## K2Mg2SeS2 [C2/m]
r²SCAN+rVV10 shifted to the HSE06 gap results
refractive index (589 nm, 26° from c): 1.96
refractive index for 589 nm light polarised parallel to the b-axis: 1.97
589 nm refractive index along an indicatrix axis inclined at 60° to a: 2.03

## Gd3ONS2 [C2/m]
r²SCAN shifted to the HSE06 gap results
refractive index (589 nm, 22° from c): 2.46
589 nm refractive index along an indicatrix axis inclined at 31° to a: 2.47
refractive index for 589 nm light polarised parallel to the b-axis: 2.50